DFT results

cesium chromium plutonium chloride CsCrPuCl6 [#5] by r2SCAN+U+rVV10 shifted to the HSE06 gap -> direct absorption edge (α = 1 μm⁻¹) 3.09 eV, calculated absorption onset relative to the band gap 0.09 eV, direct absorption edge (α = 10 μm⁻¹) 4.31 eV, α at 589 nm (direct transitions only) 0.00 per μm, η_max of an ideal 0.5 μm thick solar cell (direct transitions only) 2.4 %
AlFN [#12] by sX-LDA -> calculated minimum direct band gap 0.452 eV, harmonic average of the effective mass of holes over crystal directions 0.176 m₀
GeTe6Ti [#12] by HSE06 + SOC -> relaxation-time-normalized electrical conductivity of the undoped crystal at room temperature 0.00029 ×10¹⁸ per Ω m s, relaxation-time-normalized electrical conductivity of the undoped crystal at 600 K 0.098 ×10¹⁸ per Ω m s, relaxation-time-normalized electrical conductivity of the undoped crystal at 900 K 0.82 ×10¹⁸ per Ω m s
lanthanum palladium silver arsenide La2Pd3AgAs4 [#115] by r2SCAN -> ħω_p (intraband, unscreened) 3.46 eV, lowest bare plasma energy over all polarisations 2.54 eV, lowest plasmon frequency 12.95 eV, total solar absorptance of an opaque surface 48 %, daylight transmittance of a 10 nm film 29 %, bandwidth of hyperbolic dispersion 0.00 eV
Zn2AlO2N [Cmc21], Zn vacancy, in equilibrium with the phases into which the crystal would decompose by r2SCAN with HSE06 band edges -> formation energy (E_F = E_g/2) 4.30 eV
yttrium iron carbide Y2FeC4 [#72] by r2SCAN -> average linear thermal expansion coefficient at room temperature 7.1 10⁻⁶/K, average linear CTE (300–1000 K) 8.3 10⁻⁶/K, full-QHA average linear expansion coefficient α at room temperature 7.3 10⁻⁶/K, Grüneisen parameter γ at room temperature 1.32, thermal pressure slope α_V·K_T at room temperature 3.0 MPa/K, volumetric expansion from zero-point vibrations relative to the static lattice 0.71 % of volume
a-In0.62Ge0.18Sn0.13Zn0.07O1.62 by r2SCAN+rVV10 (remark: a learned potential made the glass) -> mass per unit volume 6.362 g/cm^3, E 103.735 GPa, average cation coordination number 5.362, average bond distance 2.084 Å, ΔE_f -1.767 eV/atom
tetragonal CuO4Rh2 by r2SCAN -> vibrational Helmholtz energy A_vib at 50 K 67 meV/atom, vibrational Helmholtz energy A_vib at 100 K 65 meV/atom, vibrational Helmholtz energy A_vib at 200 K 57 meV/atom, vibrational Helmholtz energy A_vib at 298 K 41 meV/atom, vibrational Helmholtz energy A_vib at 600 K -43 meV/atom, vibrational Helmholtz energy A_vib at 1000 K -210 meV/atom
Hf-Ta-Ga compound HfTaGa6 [#123] by r2SCAN -> absorptive part of the interband relative permittivity at 3 eV 34, absorptive part of the interband relative permittivity at 5 eV 14
CdGaNO [#29], Co atom occupying a Ga lattice site (CoGa) by r2SCAN with HSE06 band edges -> double donor level (2+/+) above E_v 0.38 eV, double donor level (2+/+) below E_c 1.27 eV, donor level (+/0) above E_v 1.05 eV, donor level (+/0) below E_c 0.60 eV
copper indium diselenide (110) covered by dysprosium chloride (010) by r2SCAN+rVV10 with HSE06 band edges (remark: 4f levels left out) -> VBO (DyCl3 relative to CuInSe2) -2.98 eV, CBO (DyCl3 relative to CuInSe2) 1.06 eV
Pt2HfAl [P63/mmc] by r2SCAN -> product of resistivity and electron mean free path along the least favourable axis 35.3 ×10⁻¹⁶ Ω m²
magnesium iron oxide MgFe2O4 [#74], (110) facet, outermost layer a half-occupied layer of Fe, subsurface MgFeO4 by r2SCAN+U -> energy of filled surface states above the top of the valence band 0.23 eV, E_CBM − E_SS (lowest unoccupied surface state) 0.72 eV, mean of the two principal surface stresses (tension positive) 0.7 N/m
monoclinic Cu2GeS3 [#9], p-type transport by r2SCAN + SOC (remark: The undoped crystal's own electrons and holes change the coefficient by 10 μV/K or more up to 10¹⁹ per cm³ at 600 K and up to 10¹⁹ at 900 K, and the second set's often at heavier doping and lower temperature too. Those values, of which some even have their sign reversed, hang on the gap, and on giving electrons and holes the same relaxation time. r2SCAN usually makes a gap too narrow. HSE06 gives these bands a gap of 1.20 eV) -> highest power factor normalised by the relaxation time at room temperature 16 ×10¹⁰ W/(m K² s), highest power factor normalised by the relaxation time at 600 K 41 ×10¹⁰ W/(m K² s), highest power factor normalised by the relaxation time at 900 K 60 ×10¹⁰ W/(m K² s)
BeCd3STe3 [#8] by MS1 (remark: doubtful: it includes the strain energy of another functional's geometry) -> E_form -0.5 eV/atom
Ca2Ge [Pnma], interstitial Li, in the growth that favours it most by r2SCAN with HSE06 band edges -> formation energy (E_F = E_g/2) 0.84 eV
strontium chromium titanium oxide SrCr3Ti4O12 [#204] by r2SCAN+U -> quadrupole asymmetry parameter for titanium 0.00, Ti quadrupolar coupling magnitude 3.20 MHz, highest NQR transition frequency for Ti 0.685 MHz, EFG V_zz (O) -2.25 ×10²¹ V/m², quadrupole asymmetry parameter for oxygen 0.48, O quadrupolar coupling magnitude 1.39 MHz
vanadium tin selenide V2Sn3Se10 [#12], 2D form, 1L by r2SCAN -> WF 5.8 eV
lanthanum copper oxide LaCu7O12 [#204], (110) facet, outermost layer 2 O, subsurface Cu4O2, from the bulk band edges by r2SCAN -> surface ionization potential (IP) 7.0 eV
Ce-Mg-Ru compound CeMg5Ru2 [#138] by r2SCAN -> E_form -0.3 eV/atom
C6H6BBrO2 [#2] by HSE06 -> calculated minimum direct band gap 4.58 eV, bandgap calculated with spin–orbit coupling (SOC) 4.58 eV
Li2PdRhF8 [Cmmm] by r2SCAN -> effective mass of electrons 1.80 m₀
Sn2CdS3 [I4/mmm], I4mm order by OFR2 -> density of states within about 0.4 eV of the Fermi energy 0.072 states/eV per atom
lithium manganese titanium sulfide Li4MnTi3S8 [#166] by r2SCAN -> Ti quadrupolar coupling magnitude 7.19 MHz, highest NQR transition frequency for Ti 1.51 MHz
Ag-Ga-Al compound AgGa3Al6 [#36] by r2SCAN -> volume per atom 18 Å3/atom
LiZn (100)/thorium oxytelluride (001) junction by r2SCAN+rVV10 -> shortest nearest-neighbor distance across the interface 2.78 Å, interfacial dipole energy -1.11 eV
magnesium nickel oxide Mg31NiO32 [#221], at T = 300 K by r2SCAN+U -> frequency at which the normalised accumulated lattice thermal conductivity reaches 50% 73 cm-1, frequency at which the normalised accumulated lattice thermal conductivity reaches 90% 347 cm-1
Cs2CeCl6 [P-3m1] by r2SCAN+rVV10 shifted to the HSE06 gap -> refractive index at 589 nm (E ⊥ c) 1.87, n_c(589 nm) 1.83
CaO6Si2V [#15] by r2SCAN+U -> E_form -3.1 eV/atom
La2Ni3 on diamond(001) by r2SCAN with HSE06 band edges (remark: this method failed its lab check) -> Φ_Bn 4.11 eV, Φ_Bp 1.18 eV
hexagonal AlGdPd by r2SCAN -> ħω_p (intraband, unscreened) 3.53 eV, lowest bare plasma energy over all polarisations 2.88 eV, lowest plasmon frequency 13.93 eV, plasmonic figure of merit −ε′/ε″ at 633 nm 0.16, total solar absorptance of an opaque surface 42 %, daylight transmittance of a 10 nm film 30 %
Ca3Ni2Zn2Sb4 [P-3m1], 121Sb Mössbauer spectrum by r2SCAN -> average isomer shift relative to InSb 1.59 mm/s